First-principles data

Task: estimate the derived from ABINIT (r2SCAN) and from the RPA on formation and cohesion (on r2SCAN's orbitals) result for La₂PtSe (Cmcm).
Answer: shift in formation energy E_f on going from DFT to RPA 0.14 eV per atom